Computed values

## SmEr9Bi2Pt2Sn7Ge3O42 (P-3m1)
r²SCAN results
unit cell volume (66 atoms): 805.9 Å³

## WS₃ (P4/nmm, #129)
r²SCAN results
unit cell volume: 241.9 Å³
number of atoms in the cell: 8
volume per atom: 30.23 Å³

## orthorhombic perovskite MgTiO3 (Pnma)
HSE06 results
unit cell volume: 195.3 Å³
number of atoms in the cell: 20

## scheelite-type YVO4 (I41/a)
PBEsol results
unit cell volume (Z = 4): 279.1 Å³

## Al₂GaInSbAs₃ (Cm, #8)
LDA results
unit cell volume: 404.2 Å³
number of formula units Z: 2

## La₂Sr₂P₃H (R-3m, #166)
HSE06 results
unit cell volume (hexagonal axes, Z = 3): 649.9 Å³

## TiV2Ir (P42/mmc)
PET-OMat-S (machine-learned potential) results
unit cell volume (8 atoms): 114.5 Å³

## Zr₁₁C₈ (P2/m, #10)
r²SCAN results
unit cell volume: 311.2 Å³
number of atoms in the cell: 19

## V₂NbSb (Cmcm, #63)
PBEsol results
unit cell volume: 266.4 Å³
number of formula units Z: 4

## RuO₂ (I4/m, #87)
r²SCAN+rVV10 results
unit cell volume (24 atoms): 312.0 Å³

## SnSiO₄ (P-42₁m, #113)
r²SCAN results
unit cell volume: 118.1 Å³
number of formula units Z: 2

## Nb3CN2 (P-62m)
PBEsol results
unit cell volume: 64.99 Å³
number of atoms in the cell: 6